Computed values

Q: What does DFT-HSE06 give for Zn2SiTe4 (I-42m)?
A: The unit cell volume is 432.2 Å³ and the number of formula units Z is 2.

Task: estimate the DFT-r2SCAN result for ordered In0.875Al0.125P0.875As0.125 (Pm).
Answer: unit cell volume (16 atoms) 405.1 Å³

Task: estimate the PET-OMat-S (machine-learned potential) result for wurtzite indium antimonide.
Answer: unit cell volume (Z = 2) 146.1 Å³

Task: estimate the DFT-r2SCAN result for NbW3Mo6 (Amm2).
Answer: unit cell volume (20 atoms) 318.3 Å³

Q: What does SCAN give for SrPb3O4 (Pm-3m)?
A: The unit cell volume (8 atoms) is 140.1 Å³.

Task: estimate the rev-vdW-DF2 result for HfSnS2Te2 (P-3m1).
Answer: unit cell volume 156.4 Å³, number of formula units Z 1 and volume per atom 26.06 Å³

Q: What does DFT (LDA) give for GeWO5 (Pmma)?
A: The unit cell volume (Z = 2) is 149.8 Å³ and the volume per atom is 10.70 Å³.

Task: estimate the r2SCAN+D3 result for δ-MoN (P63mc).
Answer: unit cell volume 159.0 Å³, number of atoms in the cell 16 and volume per atom 9.940 Å³